Calculated properties

compound & space group & theory & result \\
\hline
SrLaAgSTe2 & Cmcm & r2SCAN & conventional cell volume 716.8 Å³; number of formula units Z 4; volume per atom 29.87 Å³ \\
B2 CoGa & - & PBEsol & conventional cell volume 22.84 Å³; number of formula units Z 1; volume per atom 11.42 Å³ \\
α-Ga4GeO8 & C2/m & r2SCAN & conventional cell volume 282.1 Å³; number of formula units Z 2 \\
Y2CF2 & P-3m1 & r2SCAN+D3(BJ) & conventional cell volume (5 atoms) 72.81 Å³ \\
SnGeSi$_{2}$O$_{8}$ & #156 & PBEsol & conventional cell volume 244.6 Å³; number of atoms in the cell 12 \\
Sn3Si7 & Cm & GFN1-xTB (tight binding) & conventional cell volume 492.6 Å³; number of formula units Z 2; volume per atom 24.63 Å³ \\
IrPtNi3Al5 & P4mm & r2SCAN & conventional cell volume 126.3 Å³; number of atoms in the cell 10 \\
Li$_{2}$Ca$_{4}$AgCd & #166 & PBE+D3 & conventional cell volume (hexagonal axes, Z = 3) 664.9 Å³ \\